Computed values

1. Li4Sc2P3Cl in P-3m1, no. 164: DFT-r2SCAN mass density 2.28 g cm⁻³, energy relative to competing phases 119 meV/atom, E_coh per atom 3.87 eV per atom
2. AcBi2NiReO9 in Pna21, no. 33: r²SCAN+U mass density 8.81 g cm⁻³, energy relative to competing phases 20 meV/atom
3. ScIr3B2 in P-62m, no. 189: DFT-PBE mass density 13.34 g cm⁻³, energy relative to competing phases 99 meV/atom, E_coh per atom 7.00 eV per atom, Fermi-level density of states 0.08 per eV per atom
4. YTi3N5 in Cm, no. 8: DFT-r2SCAN mass density 4.44 g cm⁻³, energy relative to competing phases 148 meV/atom, E_coh per atom 6.32 eV per atom
5. CsHgSiTe3 in C2/m, no. 12: DFT-PBEsol mass density 5.69 g cm⁻³
6. SrAu2Si2 in I4/mmm, no. 139: DFT-r2SCAN mass density 9.00 g cm⁻³, E_coh per atom 4.12 eV per atom, Fermi-level density of states 0.296 per eV per atom
7. La3Sb2Te in Immm: DFT-r2SCAN mass density 6.24 g cm⁻³, energy relative to competing phases -16 meV/atom, E_coh per atom 4.87 eV per atom, Fermi-level density of states 0.35 per eV per atom
8. NiFeVO5 in C2/c, no. 15: PBE+U mass density 4.09 g cm⁻³
9. MnWN2 in P63/mmc, no. 194: DFT-r2SCAN mass density 10.98 g cm⁻³, E_coh per atom 5.82 eV per atom
10. NaRuSn4 in I4/mcm: DFT-r2SCAN mass density 7.24 g cm⁻³, E_coh per atom 3.51 eV per atom, Fermi-level density of states 0.37 per eV per atom
11. LuTaO4 in P212121, no. 19, no spin: DFT-r2SCAN mass density 10.40 g cm⁻³, E_coh per atom 7.37 eV per atom [experiment: LuTaO4 (phase not stated): density 9.75 g/cm³]
12. YCuO3 in R-3c: DFT-r2SCAN mass density 6.26 g cm⁻³, energy relative to competing phases 72 meV/atom, E_coh per atom 5.54 eV per atom